Calculations on a Hᵢ center in tetragonal Ba₃In₂O₆ (space group I4/mmm) (under the most favorable growth conditions for the defect) with r2SCAN with HSE06 band edges yield a formation energy at the VBM for charge state -1 of 2.64 eV. Calculations on cubic Fr₂RbMoF₆ (space group Fm-3m) with r2SCAN+U yield an E_hull of 0.0 meV/atom, a ρ_calc of 5.77 g cm⁻³ and an E_form (SOC) of -2.981 eV/atom. With SCAN+rVV10, we obtain for monoclinic CaMnSe₂O₈ (space group C2/m) a highest spin moment of any atom of 4.517 μB. With GW (G₀W₀@r2SCAN), we obtain for cubic TiPtSi (space group F-43m) ((001) plane strained biaxially by +1%) a computed band gap of 1.28 eV. Calculations on the (001) surface plane of orthorhombic CePdIn₄ (space group Cmcm) (half a plane of In termination above In and CePdIn) with r2SCAN yield a workfunction of 4.06 eV. With r2SCAN, we obtain for scheelite-type LuVO₄ a magnetic moment of 0.00 Bohr magnetons per atom. With HSE06, we obtain for tetragonal NaYMo₂O₈ (space group I-4) a computed minimum direct band gap of 4.69 eV. Calculations on tetragonal CdAlBO₄ (space group I-4) with r2SCAN+rVV10 yield a magnetic moment of 0.00 Bohr magnetons per atom. With r2SCAN, we obtain for monoclinic In₄Sn₅ (space group C2/m) a width of the hyperbolic region of 0.00 eV and an avg. Im ε_inter for λ from 800 to 2500 nm of 67. Calculations on orthorhombic MgCd₃Te₄ (space group Amm2) with r2SCAN+rVV10 yield a C44 of 19.1 GPa, a C55 of 19.1 GPa and a C66 of 7.9 GPa. Calculations on hexagonal Y₂TaB₆ (space group P6/mmm) with r2SCAN yield a principal component of the electric field gradient at the boron site of -0.72 ×10²¹ V/m², a quadrupole asymmetry parameter for boron of 0.06, an absolute value of the nuclear quadrupole coupling constant of boron of 0.703 MHz and a highest zero-field quadrupole resonance frequency of the B nuclei of 0.352 MHz. Calculations on Na2SO4 (space group I-42m) with HSE06+BSE yield an E_b (lowest direct exciton) of 2.041 eV and an index of refraction n at a wavelength of 589 nm accounting for electron-hole attraction of 1.501. Measurements on Na2SO4 (thenardite) find a refractive index of 1.477 (anisotropic crystal).